According to r2SCAN, ZrNb5 (Cmmm) has an interband part of Im ε(ω) at a photon energy of 3 eV of 17 and an interband part of Im ε(ω) at a photon energy of 5 eV of 18. At the r2SCAN level, YScAu6 (Pmm2) shows an interband part of Im ε(ω) at a photon energy of 3 eV of 9.1 and an interband part of Im ε(ω) at a photon energy of 5 eV of 9.0.